Simulation summary

CaNa$_{4}$Si$_{2}$Te$_{6}$ [C2] was studied in r²SCAN+rVV10 shifted to the HSE06 gap, where its computed absorption onset relative to the band gap equals 0.31 eV, its direct-transition absorption onset at α = 10 × 10⁴ cm⁻¹ equals 3.29 eV, its direct contribution to the absorption coefficient at 589 nm equals 0.00 per μm and its ideal solar cell efficiency for a 0.5 μm thick absorber with direct absorption only equals 4.6 %.

InBi$_{2}$K$_{3}$S$_{6}$ [C2/m] was studied in r²SCAN shifted to the HSE06 gap + SOC, where its computed absorption onset relative to the band gap equals 0.38 eV, its direct-transition absorption onset at α = 10 × 10⁴ cm⁻¹ equals 2.51 eV, its direct contribution to the absorption coefficient at 589 nm equals 0.027 per μm and its ideal solar cell efficiency for a 0.5 μm thick absorber with direct absorption only equals 13.6 %.

Within r²SCAN+rVV10 shifted to the HSE06 gap, C$_{24}$H$_{18}$N$_{6}$O$_{2}$ [P$\bar{1}$] is found to have a computed absorption onset relative to the band gap of 0.17 eV, a direct-transition absorption onset at α = 10 × 10⁴ cm⁻¹ of 2.78 eV, a direct contribution to the absorption coefficient at 589 nm of 0.00 per μm and an ideal solar cell efficiency for a 0.5 μm thick absorber with direct absorption only of 9.3 %.

PbPtO2 [Imma] was studied in r²SCAN shifted to the HSE06 gap, where its computed absorption onset relative to the band gap equals 0.05 eV, its direct-transition absorption onset at α = 10 × 10⁴ cm⁻¹ equals 2.63 eV, its direct contribution to the absorption coefficient at 589 nm equals 3.4 per μm and its ideal solar cell efficiency for a 0.5 μm thick absorber with direct absorption only equals 23.3 %.

Within r²SCAN+rVV10 shifted to the HSE06 gap, ZnMgRb$_{2}$P$_{2}$ [Ibam] is found to have a computed absorption onset relative to the band gap of 0.52 eV, a direct-transition absorption onset at α = 10 × 10⁴ cm⁻¹ of 3.06 eV, a direct contribution to the absorption coefficient at 589 nm of 0.15 per μm and an ideal solar cell efficiency for a 0.5 μm thick absorber with direct absorption only of 12.5 %.

VCs$_{2}$Te$_{2}$S [C2/m] was studied in r²SCAN+rVV10 shifted to the HSE06 gap, where its computed absorption onset relative to the band gap equals 0.08 eV, its direct-transition absorption onset at α = 10 × 10⁴ cm⁻¹ equals 2.50 eV, its direct contribution to the absorption coefficient at 589 nm equals 0.60 per μm and its ideal solar cell efficiency for a 0.5 μm thick absorber with direct absorption only equals 16.3 %.

rhodium sesquisulfide [R$\bar{3}$] was studied in r²SCAN shifted to the HSE06 gap, where its computed absorption onset relative to the band gap equals 0.26 eV, its direct-transition absorption onset at α = 10 × 10⁴ cm⁻¹ equals 1.28 eV, its direct contribution to the absorption coefficient at 589 nm equals 46 per μm and its ideal solar cell efficiency for a 0.5 μm thick absorber with direct absorption only equals 20.2 %.

HfCu$_{2}$BaSe$_{4}$ [I222] was studied in r²SCAN+rVV10 shifted to the HSE06 gap, where its computed absorption onset relative to the band gap equals 0.24 eV, its direct-transition absorption onset at α = 10 × 10⁴ cm⁻¹ equals 2.74 eV, its direct contribution to the absorption coefficient at 589 nm equals 0.00 per μm and its ideal solar cell efficiency for a 0.5 μm thick absorber with direct absorption only equals 15.3 %.

PuAuRbS$_{3}$ [Cmcm] was studied in r²SCAN+rVV10 shifted to the HSE06 gap, where its computed absorption onset relative to the band gap equals 0.16 eV, its direct-transition absorption onset at α = 10 × 10⁴ cm⁻¹ equals 1.67 eV, its direct contribution to the absorption coefficient at 589 nm equals 32 per μm and its ideal solar cell efficiency for a 0.5 μm thick absorber with direct absorption only equals 27.7 %.

MgAc$_{2}$N$_{2}$I$_{2}$ [I4/mmm] was studied in r²SCAN+rVV10 shifted to the HSE06 gap, where its computed absorption onset relative to the band gap equals 1.31 eV, its direct-transition absorption onset at α = 10 × 10⁴ cm⁻¹ equals 3.50 eV, its direct contribution to the absorption coefficient at 589 nm equals 0.29 per μm and its ideal solar cell efficiency for a 0.5 μm thick absorber with direct absorption only equals 5.8 %.

Within r²SCAN+U shifted to the HSE06 gap, Fe$_{15}$O$_{16}$ [P1] is found to have a computed absorption onset relative to the band gap of 0.26 eV, a direct-transition absorption onset at α = 10 × 10⁴ cm⁻¹ of 2.01 eV, a direct contribution to the absorption coefficient at 589 nm of 9.2 per μm and an ideal solar cell efficiency for a 0.5 μm thick absorber with direct absorption only of 24.9 %.

Within r²SCAN shifted to the HSE06 gap, CoInTiSe3 [P21/m] is found to have a computed absorption onset relative to the band gap of 0.05 eV, a direct-transition absorption onset at α = 10 × 10⁴ cm⁻¹ of 1.22 eV, a direct contribution to the absorption coefficient at 589 nm of 33 per μm and an ideal solar cell efficiency for a 0.5 μm thick absorber with direct absorption only of 29.9 %.

Within r²SCAN shifted to the HSE06 gap, CrNdS$_{3}$ [Pnma] (remark: 4f levels left out) is found to have a computed absorption onset relative to the band gap of 0.69 eV, a direct-transition absorption onset at α = 10 × 10⁴ cm⁻¹ of 2.18 eV, a direct contribution to the absorption coefficient at 589 nm of 7.0 per μm and an ideal solar cell efficiency for a 0.5 μm thick absorber with direct absorption only of 17.3 %.

Within r²SCAN shifted to the HSE06 gap, Cd$_{2}$TlNaO$_{4}$ [I4/mmm] is found to have a computed absorption onset relative to the band gap of 1.18 eV, a direct-transition absorption onset at α = 10 × 10⁴ cm⁻¹ of 2.87 eV, a direct contribution to the absorption coefficient at 589 nm of 1.6 per μm and an ideal solar cell efficiency for a 0.5 μm thick absorber with direct absorption only of 6.6 %.

Within r²SCAN+U shifted to the HSE06 gap, VNb$_{2}$Sr$_{3}$O$_{9}$ [P$\bar{3}$m1] is found to have a computed absorption onset relative to the band gap of 0.42 eV, a direct-transition absorption onset at α = 10 × 10⁴ cm⁻¹ of 1.59 eV, a direct contribution to the absorption coefficient at 589 nm of 55 per μm and an ideal solar cell efficiency for a 0.5 μm thick absorber with direct absorption only of 20.9 %.

Rb2AmCl6 [I4/m] was studied in r²SCAN+rVV10 shifted to the HSE06 gap, where its computed absorption onset relative to the band gap equals 0.05 eV, its direct-transition absorption onset at α = 10 × 10⁴ cm⁻¹ equals 2.05 eV, its direct contribution to the absorption coefficient at 589 nm equals 6.6 per μm and its ideal solar cell efficiency for a 0.5 μm thick absorber with direct absorption only equals 22.0 %.

Within r²SCAN+rVV10 shifted to the HSE06 gap, Cs3KTe2 [P-4m2] is found to have a computed absorption onset relative to the band gap of 0.51 eV, a direct-transition absorption onset at α = 10 × 10⁴ cm⁻¹ of 3.47 eV, a direct contribution to the absorption coefficient at 589 nm of 0.00 per μm and an ideal solar cell efficiency for a 0.5 μm thick absorber with direct absorption only of 3.4 %.

RbLi3Np2S6 [C2/m] was studied in r²SCAN+rVV10 shifted to the HSE06 gap, where its computed absorption onset relative to the band gap equals 0.12 eV, its direct-transition absorption onset at α = 10 × 10⁴ cm⁻¹ equals 2.64 eV, its direct contribution to the absorption coefficient at 589 nm equals 0.00 per μm and its ideal solar cell efficiency for a 0.5 μm thick absorber with direct absorption only equals 17.5 %.

CuYLa$_{2}$Te$_{5}$ [Cmc2$_{1}$] was studied in r²SCAN+rVV10 shifted to the HSE06 gap, where its computed absorption onset relative to the band gap equals 0.32 eV, its direct-transition absorption onset at α = 10 × 10⁴ cm⁻¹ equals 1.28 eV, its direct contribution to the absorption coefficient at 589 nm equals 7.5 per μm and its ideal solar cell efficiency for a 0.5 μm thick absorber with direct absorption only equals 18.3 %.

Within r²SCAN+rVV10 shifted to the HSE06 gap, CuLaCaSe$_{3}$ [Pnma] is found to have a computed absorption onset relative to the band gap of 0.29 eV, a direct-transition absorption onset at α = 10 × 10⁴ cm⁻¹ of 2.65 eV, a direct contribution to the absorption coefficient at 589 nm of 4.1 per μm and an ideal solar cell efficiency for a 0.5 μm thick absorber with direct absorption only of 21.0 %.

CoSrPoO$_{5}$ [C2/c] was studied in r²SCAN+U shifted to the HSE06 gap, where its computed absorption onset relative to the band gap equals 0.39 eV, its direct-transition absorption onset at α = 10 × 10⁴ cm⁻¹ equals 1.94 eV, its direct contribution to the absorption coefficient at 589 nm equals 13 per μm and its ideal solar cell efficiency for a 0.5 μm thick absorber with direct absorption only equals 23.9 %.

InBi$_{3}$Se$_{6}$ [Cmc2$_{1}$] was studied in r²SCAN shifted to the HSE06 gap + SOC, where its computed absorption onset relative to the band gap equals 0.06 eV, its direct-transition absorption onset at α = 10 × 10⁴ cm⁻¹ equals 1.25 eV, its direct contribution to the absorption coefficient at 589 nm equals 50 per μm and its ideal solar cell efficiency for a 0.5 μm thick absorber with direct absorption only equals 30.8 %.

Within r²SCAN shifted to the HSE06 gap + SOC, Cs4ZnBi2 [C2221] is found to have a computed absorption onset relative to the band gap of 0.52 eV, a direct-transition absorption onset at α = 10 × 10⁴ cm⁻¹ of 1.72 eV, a direct contribution to the absorption coefficient at 589 nm of 17 per μm and an ideal solar cell efficiency for a 0.5 μm thick absorber with direct absorption only of 15.0 %.

Within r²SCAN+rVV10 shifted to the HSE06 gap, TlCs$_{2}$Br$_{5}$ [Pnma] is found to have a computed absorption onset relative to the band gap of 0.28 eV, a direct-transition absorption onset at α = 10 × 10⁴ cm⁻¹ of 3.00 eV, a direct contribution to the absorption coefficient at 589 nm of 0.028 per μm and an ideal solar cell efficiency for a 0.5 μm thick absorber with direct absorption only of 14.2 %.

IrPSe [Pbca] was studied in r²SCAN shifted to the HSE06 gap, where its computed absorption onset relative to the band gap equals 0.26 eV, its direct-transition absorption onset at α = 10 × 10⁴ cm⁻¹ equals 2.82 eV, its direct contribution to the absorption coefficient at 589 nm equals 0.00 per μm and its ideal solar cell efficiency for a 0.5 μm thick absorber with direct absorption only equals 10.2 %.

AuGeP [R3m] was studied in r²SCAN shifted to the HSE06 gap, where its computed absorption onset relative to the band gap equals 0.59 eV, its direct-transition absorption onset at α = 10 × 10⁴ cm⁻¹ equals 2.22 eV, its direct contribution to the absorption coefficient at 589 nm equals 8.0 per μm and its ideal solar cell efficiency for a 0.5 μm thick absorber with direct absorption only equals 15.4 %.

Within r²SCAN+rVV10 shifted to the HSE06 gap, AlSbSe$_{3}$ [Cmc2$_{1}$] is found to have a computed absorption onset relative to the band gap of 0.19 eV, a direct-transition absorption onset at α = 10 × 10⁴ cm⁻¹ of 2.53 eV, a direct contribution to the absorption coefficient at 589 nm of 0.00 per μm and an ideal solar cell efficiency for a 0.5 μm thick absorber with direct absorption only of 16.6 %.

Within r²SCAN shifted to the HSE06 gap, ordered K$_{0.75}$Li$_{0.25}$Si [Pnma] is found to have a computed absorption onset relative to the band gap of 0.10 eV, a direct-transition absorption onset at α = 10 × 10⁴ cm⁻¹ of 2.43 eV, a direct contribution to the absorption coefficient at 589 nm of 0.00 per μm and an ideal solar cell efficiency for a 0.5 μm thick absorber with direct absorption only of 17.5 %.

Na3CoPd3O8 [C2/m] was studied in r²SCAN+U shifted to the HSE06 gap, where its computed absorption onset relative to the band gap equals 0.17 eV, its direct-transition absorption onset at α = 10 × 10⁴ cm⁻¹ equals 2.28 eV, its direct contribution to the absorption coefficient at 589 nm equals 7.9 per μm and its ideal solar cell efficiency for a 0.5 μm thick absorber with direct absorption only equals 24.7 %.

Within r²SCAN+rVV10 shifted to the HSE06 gap, NaCs$_{2}$BP$_{2}$ [C2/m] is found to have a computed absorption onset relative to the band gap of 0.21 eV, a direct-transition absorption onset at α = 10 × 10⁴ cm⁻¹ of 2.79 eV, a direct contribution to the absorption coefficient at 589 nm of 0.00 per μm and an ideal solar cell efficiency for a 0.5 μm thick absorber with direct absorption only of 8.8 %.

Within r²SCAN+U+rVV10 shifted to the HSE06 gap, WTlOCl$_{4}$ [C2/m] is found to have a computed absorption onset relative to the band gap of 1.59 eV, a direct-transition absorption onset at α = 10 × 10⁴ cm⁻¹ of 2.56 eV, a direct contribution to the absorption coefficient at 589 nm of 0.60 per μm and an ideal solar cell efficiency for a 0.5 μm thick absorber with direct absorption only of 10.3 %.

Within r²SCAN+U shifted to the HSE06 gap, WGaSr$_{2}$O$_{6}$ [P2$_{1}$/c] is found to have a computed absorption onset relative to the band gap of 0.34 eV, a direct-transition absorption onset at α = 10 × 10⁴ cm⁻¹ of 1.91 eV, a direct contribution to the absorption coefficient at 589 nm of 6.5 per μm and an ideal solar cell efficiency for a 0.5 μm thick absorber with direct absorption only of 12.0 %.